{"compound": "Zn2OSe", "space_group": "I-42d", "method": "r²SCANh", "volume of the conventional unit cell [Å³]": 261.4, "number of atoms in the cell": 16}